Simulation summary

anti-CdI2-type Ti2O / PET-OMAD-S (machine-learned potential) / entropy at 298.15 K: 57.00 J/(mol K)
α-Ti3AlC2 / r2SCAN with the coupling to phonons / Sommerfeld coefficient γ in r2SCAN: 5.17 mJ/(mol K²); vs lab value: Sommerfeld coefficient 4.5 mJ/(mol K²) (MAX phase, low-temperature heat capacity)
ScCrS3 [#148] / r²SCAN / vibrational entropy (50 K): 6.0 J/(mol K) / vibrational entropy (100 K): 29.0 J/(mol K) / vibrational entropy (200 K): 83.0 J/(mol K) / vibrational entropy (298 K): 124.5 J/(mol K) / vibrational entropy (600 K): 206.5 J/(mol K) / vibrational entropy (1000 K): 269.0 J/(mol K)
CoGe2 [#64] / r²SCAN / heat capacity at constant pressure at 300 K: 72.3 J/(mol K) / specific heat at 300 K: 0.354 J/(g K) / electrons part of heat capacity: 0.9 J/(mol K)
CaTi2O4 [#63] / PBEsol+DMFT / electronic heat capacity coefficient γ: 10.549 mJ/(mol K²)
BiSc2MoO8 [#65] / r²SCAN / energy above hull: 103 meV/atom / cohesive energy: 5.75 eV/atom / states at Fermi level: 0.14 per eV per atom / unenhanced Sommerfeld coefficient: 3.8 mJ/(mol K²) / density: 5.82 g/cm³ / formation energy with spin-orbit coupling: -2.485 eV/atom
WMo2C2O2 [R-3m] / r2SCAN+rVV10, harmonic, at constant volume / harmonic heat capacity at 298 K by r2SCAN: 119.7 J/(mol K)
Zr3BN5 [#55] / PET-MAD, harmonic, on a structure that the potential relaxed and DFT didn't / ratio of the lowest phonon gap's upper edge to its lower (1 if there is no gap) by a learned potential: 1.21 / zero-point energy by a learned potential: 82.2 meV per atom / vibrational entropy at 298 K by a learned potential: 144.0 J/(mol K)
Rh2Pt7 [#69] / PBEsol+DMFT / electronic heat capacity coefficient γ: 51.075 mJ/(mol K²)
Fe2PdAl2B2 (1 0 0) [#65], 4.3 Å thick film / PBEsol+DMFT / electronic heat capacity coefficient γ: 54.852 mJ/(mol K²)
10H-ZnS [P63mc] / r²SCAN / isochoric heat capacity (50 K): 11.6 J/(mol K) / isochoric heat capacity (100 K): 25.4 J/(mol K) / isochoric heat capacity (200 K): 40.0 J/(mol K) / isochoric heat capacity (298 K): 45.0 J/(mol K) / isochoric heat capacity (600 K): 48.6 J/(mol K) / isochoric heat capacity (1000 K): 49.4 J/(mol K); vs lab value: ZnS (zincblende, F-43m): heat capacity 46.1 J/(mol K) (300 K)
hexagonal ThMg2 / r²SCAN / energy above hull: 3 meV/atom / cohesive energy: 3.12 eV/atom / states at Fermi level: 0.79 per eV per atom / unenhanced Sommerfeld coefficient: 5.58 mJ/(mol K²) / density: 5.96 g/cm³ / formation energy with spin-orbit coupling: -0.009 eV/atom; vs lab value: ThMg2 (phase not stated): formation enthalpy -7.5 kcal/mol (298 K)
Fe3Se2 [#63] / PBEsol+DMFT / electronic heat capacity coefficient γ: 87.25 mJ/(mol K²)
Ho2Fe6BC3 [#187] / PBEsol+DMFT / electronic heat capacity coefficient γ: 39.43 mJ/(mol K²)
HfTi2Ir9 [#164] / PBEsol+DMFT / electronic heat capacity coefficient γ: 20.93 mJ/(mol K²)
amorphous 69.5Al2O3·22SrO·8.5ZrO2 / r2SCAN+rVV10 (remark: a learned potential made the glass) / vibrational entropy at 300 K: 1.84 k_B per atom / zero-point energy: 85.2 meV/atom